* Cs2PbV3F12 (C2/m): r2SCAN+U unit cell volume (36 atoms) 606.2 Å³, volume per atom 16.84 Å³
* Al10 Ru2 Sm1 (Cmcm, No. 63): r2SCAN meta-GGA cell volume 841.9 Å³, number of formula units Z 4, volume per atom 16.19 Å³
* As2OSe2 (P-1): r2SCAN+rVV10 unit-cell volume 439.0 Å³, number of formula units Z 4
* Pb2 Pd1 (I4/mcm, No. 140): MACE-MPA-0 (machine-learned potential) unit cell volume (Z = 4) 291.8 Å³